Simulation summary

* Mg4RhCu [I422]: r²SCAN electric field gradient Vzz at Mg -2.52 ×10²¹ V/m², EFG asymmetry parameter η at the Mg site 0.37, Mg quadrupolar coupling constant CQ (absolute value) 12.1 MHz, highest Mg NQR frequency 3.54 MHz, electric field gradient Vzz at Rh -7.71 ×10²¹ V/m², EFG asymmetry parameter η at the Rh site 0.00
* Ca2Cu2Mg [P-3m1, #164], Cd-for-Mg substitution, 1-in-6 replacement: r²SCAN (remark: doubtful) DOS near EF (about ±0.4 eV) 0.637 states/eV per atom
* In4AlGaP4Sb2 [P1]: M06-SX theoretical VBM–CBM gap 0.88 eV
* Ir7Sc4Si6 [Im-3m, #229]: the bands' velocities (r2SCAN, with PBEsol's spin-orbit correction) ħω_p (r2SCAN, incl. any SOC correction) 2.46 eV
* InAl3N4 [R3m]: r²SCAN (remark: doubtful) lattice thermal conductivity in the c direction at 300 K 28.37 W/mK
* BiO9Ta3 [Pnma, #62]: HSE theoretical lowest direct bandgap 4.13 eV, bandgap calculated with spin–orbit coupling (SOC) 4.00 eV, theoretical density 9.43 g/cm^3, signed distance to the hull of all other phases (positive above) 22 meV per atom
* wurtzite-structured AlN(10−10) with a Pd(111) overlayer: r2SCAN+rVV10 (remark: this method failed its lab check) interface separation energy 2.64 J/m², Wad (capped at 2γ_metal) 2.64 J/m², angle of contact 67 deg
* Cs2TiF4Cl2 [C2/m]: PET-OMat-S (machine-learned potential) (remark: doubtful: it relaxed to a cell whose proportions differ from the given one's by over 8%) softest optical mode frequency at q = 0 (negative if unstable) 43.11 cm-1
* Fe2Pd8Sb [C2/m, #12]: r²SCAN size of the spin moment per iron atom with spin-orbit interaction included 3.50 Bohr magnetons, total ms (with SOC) 8.32 μB per formula unit
* X1-lutetium orthosilicate, H at an interstitial site: r2SCAN with HSE06 band edges trap level Et − Ev (+1/-1) 4.07 eV, trap depth Ec − Et (+1/-1) 2.28 eV
* BaCa2CoLa [P4/mmm, #123]: r²SCAN resistivity–mean free path product along the worst axis 115 ×10⁻¹⁶ Ω m², current spin polarization -33 %
* LaAlGe (lanthanum aluminum germanide) [P6_3/mmc, #194]: r²SCAN resistivity–mean free path product along the worst axis 45.7 ×10⁻¹⁶ Ω m²